r2SCAN run on RbV2O5 (Pmmn) (remark: another spin order may be lower) finished: total moment μ_tot = 1.00 μB per formula unit
r2SCAN+U run on NiSnF4 (P-1) finished: total moment μ_tot = 0.00 μB per formula unit
r2SCAN+U run on NaMn(SO4)2 (C2/m) finished: total moment μ_tot = 0.00 μB per formula unit
HSEsol run on zinc aluminum selenide (Amm2) finished: total moment μ_tot = 0.00 μB per formula unit
r2SCAN run on MnCoAl2 (P4/mmm) finished: total moment μ_tot = 2.37 μB per formula unit
AM05 run on VPt3 (Pm-3m) finished: total moment μ_tot = 1.24 μB per formula unit
PBEsol+SOC run on CdMnTe2 (Pmm2) (remark: not the ground state) finished: total moment μ_tot = 5.00 μB per formula unit
r2SCAN run on KLiSiF6 (P312) finished: total moment μ_tot = 0.00 μB per formula unit